Calculated properties

At the r²SCAN level, Mg2TiPt9 (P4/mmm) shows a unit-cell volume of 181.1 Å³ and a number of formula units Z of 1.
At the r²SCAN level, CaVSiO5 (P21/c) shows a unit-cell volume of 361.3 Å³ and a number of formula units Z of 4.